Computed values

3R-MoTe2 (R3m, #160); r2SCAN+rVV10; per cent change in a-axis length for a unit-cell volume change of 1 per cent: 0.13; percent change in lattice parameter c per 1% change in volume: 0.75
Nb3Ga2 (P4/mbm, #127); r2SCAN; per cent change in a-axis length for a unit-cell volume change of 1 per cent: 0.31; percent change in lattice parameter c per 1% change in volume: 0.38
Cu2RuO5 (P4mm); r2SCAN+rVV10; per cent change in a-axis length for a unit-cell volume change of 1 per cent: 0.05; percent change in lattice parameter c per 1% change in volume: 0.90
TiS2 (P63/mmc, #194); r2SCAN+rVV10; per cent change in a-axis length for a unit-cell volume change of 1 per cent: 0.11; percent change in lattice parameter c per 1% change in volume: 0.78
ThCr2Si2-type SrCo2Si2; r2SCAN; per cent change in a-axis length for a unit-cell volume change of 1 per cent: 0.10; percent change in lattice parameter c per 1% change in volume: 0.81
Ca3Ga5 (Cmcm, #63); r2SCAN; per cent change in a-axis length for a unit-cell volume change of 1 per cent: 0.30; per cent change in b-axis length for a unit-cell volume change of 1 per cent: 0.35; percent change in lattice parameter c per 1% change in volume: 0.35
Ag4SiO4 (P42/n); r2SCAN; per cent change in a-axis length for a unit-cell volume change of 1 per cent: 0.02; percent change in lattice parameter c per 1% change in volume: 0.96
MnSO3 (R-3); r2SCAN+U; per cent change in a-axis length for a unit-cell volume change of 1 per cent: 0.33; percent change in lattice parameter c per 1% change in volume: 0.33
ordered Cd0.8Zn0.2Te (R3m, #160); r2SCAN+rVV10; per cent change in a-axis length for a unit-cell volume change of 1 per cent: 0.35; percent change in lattice parameter c per 1% change in volume: 0.30
LaRu2Ge2 (I4/mmm, #139); r2SCAN; per cent change in a-axis length for a unit-cell volume change of 1 per cent: 0.25; percent change in lattice parameter c per 1% change in volume: 0.49
BaAl4 (I4/mmm, #139); r2SCAN; per cent change in a-axis length for a unit-cell volume change of 1 per cent: 0.36; percent change in lattice parameter c per 1% change in volume: 0.27
Ba3ZnRu2O9 (P63/mmc, #194); r2SCAN; per cent change in a-axis length for a unit-cell volume change of 1 per cent: 0.34; percent change in lattice parameter c per 1% change in volume: 0.33
Cs2Gd6N2Te7 (C2/m, #12); r2SCAN+rVV10; per cent change in a-axis length for a unit-cell volume change of 1 per cent: 0.47; per cent change in b-axis length for a unit-cell volume change of 1 per cent: 0.28; percent change in lattice parameter c per 1% change in volume: 0.31
Cu2ZnSiSe3S (Cm, #8); r2SCAN; per cent change in a-axis length for a unit-cell volume change of 1 per cent: 0.34; per cent change in b-axis length for a unit-cell volume change of 1 per cent: 0.32; percent change in lattice parameter c per 1% change in volume: 0.33
beta-Cu2V2O7; r2SCAN; per cent change in a-axis length for a unit-cell volume change of 1 per cent: 0.72; per cent change in b-axis length for a unit-cell volume change of 1 per cent: 0.16; percent change in lattice parameter c per 1% change in volume: 0.10
Fe7Co (P4/mmm, #123); r2SCAN; per cent change in a-axis length for a unit-cell volume change of 1 per cent: 0.32; percent change in lattice parameter c per 1% change in volume: 0.37
double perovskite Ca2MnWO6; r2SCAN+U; per cent change in a-axis length for a unit-cell volume change of 1 per cent: 0.35; per cent change in b-axis length for a unit-cell volume change of 1 per cent: 0.29; percent change in lattice parameter c per 1% change in volume: 0.38
LaAg2 (Imma, #74); r2SCAN; per cent change in a-axis length for a unit-cell volume change of 1 per cent: 0.06; per cent change in b-axis length for a unit-cell volume change of 1 per cent: 0.71; percent change in lattice parameter c per 1% change in volume: 0.23
3R-TaS2; r2SCAN+rVV10; per cent change in a-axis length for a unit-cell volume change of 1 per cent: 0.11; percent change in lattice parameter c per 1% change in volume: 0.77
pyroxene-type FeGeO3; r2SCAN+U; per cent change in a-axis length for a unit-cell volume change of 1 per cent: 0.35; per cent change in b-axis length for a unit-cell volume change of 1 per cent: 0.42; percent change in lattice parameter c per 1% change in volume: 0.33
Ca2BiScO6 (P21/c); r2SCAN; per cent change in a-axis length for a unit-cell volume change of 1 per cent: 0.35; per cent change in b-axis length for a unit-cell volume change of 1 per cent: 0.28; percent change in lattice parameter c per 1% change in volume: 0.37
Mn(SeO3)2 (P21/c, #14); r2SCAN+U; per cent change in a-axis length for a unit-cell volume change of 1 per cent: 0.08; per cent change in b-axis length for a unit-cell volume change of 1 per cent: 0.72; percent change in lattice parameter c per 1% change in volume: 0.20
GeMoO4 (I41md); r2SCAN+U; per cent change in a-axis length for a unit-cell volume change of 1 per cent: 0.40; percent change in lattice parameter c per 1% change in volume: 0.21
CsSmMnSe3 (Cmcm, #63); r2SCAN+rVV10; per cent change in a-axis length for a unit-cell volume change of 1 per cent: 0.24; per cent change in b-axis length for a unit-cell volume change of 1 per cent: 0.56; percent change in lattice parameter c per 1% change in volume: 0.20
CuZn2GaTe4 (I-42m); r2SCAN+rVV10; per cent change in a-axis length for a unit-cell volume change of 1 per cent: 0.34; percent change in lattice parameter c per 1% change in volume: 0.33
monoclinic BaBiO3 (C2/m, #12); r2SCAN; per cent change in a-axis length for a unit-cell volume change of 1 per cent: 0.33; per cent change in b-axis length for a unit-cell volume change of 1 per cent: 0.37; percent change in lattice parameter c per 1% change in volume: 0.27
SrLaVO4 (I4mm); r2SCAN+U; per cent change in a-axis length for a unit-cell volume change of 1 per cent: 0.34; percent change in lattice parameter c per 1% change in volume: 0.33
Cu3V2O8 (P21/c); r2SCAN; per cent change in a-axis length for a unit-cell volume change of 1 per cent: 0.02; per cent change in b-axis length for a unit-cell volume change of 1 per cent: 0.06; percent change in lattice parameter c per 1% change in volume: 0.77
AlTaO4 (C2/m, #12); r2SCAN; per cent change in a-axis length for a unit-cell volume change of 1 per cent: 0.37; per cent change in b-axis length for a unit-cell volume change of 1 per cent: 0.32; percent change in lattice parameter c per 1% change in volume: 0.29
HfS3 (P21/m, #11); r2SCAN+rVV10; per cent change in a-axis length for a unit-cell volume change of 1 per cent: 0.24; per cent change in b-axis length for a unit-cell volume change of 1 per cent: 0.13; percent change in lattice parameter c per 1% change in volume: 0.63